Computed values

| formula | symmetry | method | unit cell volume [Å³] | number of formula units Z | volume per atom [Å³] |
|---|---|---|---|---|---|
| Pd3Ga7 | Im-3m | SevenNet-l3i5 (machine-learned potential) | 702.8 | 4 | 17.57 |